| compound | symmetry | case | theory | result |
|---|---|---|---|---|
| Ga9Hf2Mg | P4/mmm | substitutional Ta on the Hf site, 1 out of 8 | DFT-HSE06 | density of states N(E) averaged over approximately E_F ± 0.4 eV 0.342 states/eV per atom |
| TaYCa2O6 | P21/c | - | DFT-r2SCAN | nearest-neighbour bond length d(Ta–O) 1.98 Å; nearest-neighbour bond length d(Y–O) 2.23 Å; nearest-neighbour bond length d(Ca–O) 2.32 Å |